Calculated properties

In$_3$GaSe$_3$Te [P3m1]; MACE-MPA-0+D3(BJ) (machine-learned potential); volume of the unit cell (8 atoms) 238.1 Å³
Ge$_2$As$_2$Se$_5$ [P-3m1]; r2SCAN+rVV10; volume of the unit cell 203.0 Å³; number of atoms in the cell 9
NbCd$_3$ [Pm-3m]; N12; volume of the unit cell (Z = 1) 77.33 Å³
CaHOBr [P6$_3$mc]; optB88-vdW; volume of the unit cell (Z = 2) 138.6 Å³
titanite-type CaSi$_2$O$_5$; r2SCAN+rVV10; volume of the unit cell (32 atoms) 318.7 Å³
Ta$_3$Sn [Pm-3n]; PBE; volume of the unit cell (8 atoms) 150.6 Å³
Rh2Pt [C2/m]; PBEsol; volume of the unit cell 168.1 Å³; number of atoms in the cell 12
Nb$_2$WIrO$_8$ [Imm2]; PET-OMat-S (machine-learned potential); volume of the unit cell (24 atoms) 288.9 Å³; volume per atom 12.04 Å³
Hf$_2$S$_3$Se [Imm2]; PBEsol; volume of the unit cell 547.8 Å³; number of formula units Z 4
Na$_3$In$_2$CoO$_6$ [C2/m]; PBEsol; volume of the unit cell (Z = 2) 273.8 Å³; volume per atom 11.41 Å³
C$_{22}$H$_{14}$N$_2$ [P2$_1$/c]; r2SCAN+D3(BJ); volume of the unit cell 688.2 Å³; number of atoms in the cell 76
AuFe2CrN [P4/mmm]; PBEsol; volume of the unit cell 56.47 Å³; number of formula units Z 1; volume per atom 11.29 Å³
Mn$_3$Cu$_3$HgAl$_5$ [P4mm]; MACE-MPA-0 (machine-learned potential); volume of the unit cell 164.9 Å³; number of formula units Z 1
Ba2ZrRuO6 [P4/mmm]; SevenNet-0 (machine-learned potential) (remark: not the ground state); volume of the unit cell (Z = 1) 144.8 Å³
Ti4AsN2S [P-6m2]; r2SCAN; volume of the unit cell 99.76 Å³; number of atoms in the cell 8
Pb$_2$SBr$_2$ [R-3m]; r2SCAN+rVV10; volume of the unit cell (hexagonal axes, 15 atoms) 468.8 Å³
Mg2CdZnO4 [P4mm]; MACE-MPA-0 (machine-learned potential); volume of the unit cell 88.82 Å³; number of formula units Z 1; volume per atom 11.10 Å³
tetragonal STO; MACE-MPA-0 (machine-learned potential); volume of the unit cell (20 atoms) 245.0 Å³
NaScAg$_2$Cl$_6$ [R3]; MACE-MPA-0 (machine-learned potential); volume of the unit cell (hexagonal axes, 30 atoms) 751.2 Å³
Rb2SnO2 [P21/c]; r2SCAN+rVV10; volume of the unit cell (Z = 4) 483.2 Å³; volume per atom 24.16 Å³
silicon carbide [Imm2]; PBE; volume of the unit cell 91.99 Å³; number of atoms in the cell 8; volume per atom 11.50 Å³
GeO [P21/m]; rVV10; volume of the unit cell (4 atoms) 65.22 Å³; volume per atom 16.30 Å³
Mg2Cu2Al [Immm]; PBEsol; volume of the unit cell 161.0 Å³; number of formula units Z 2
CaCu$_5$O$_6$ [P4$_2$/mmc]; r2SCAN+U; volume of the unit cell (Z = 4) 524.6 Å³; volume per atom 10.93 Å³